formula	symmetry	method	remark	result
orthorhombic Na₂TlTaSe₄	Fmm2	r2SCAN	-	unit cell volume (32 atoms) 896.6 Å³
Zr2WS2Se4	P3m1	GFN1-xTB (tight binding)	doubtful: it relaxed to a cell whose proportions differ from the given one's by over 8%	volume of the conventional unit cell (9 atoms) 195.3 Å³; volume per atom 21.70 Å³